Computed values

crystal, space group, case, theory, substitution energy [eV]
MgLa2Al7, No. 115, "Ga at the Al position (site 1 of 5), 1 out of 28", hybrid DFT (HSE06), -0.14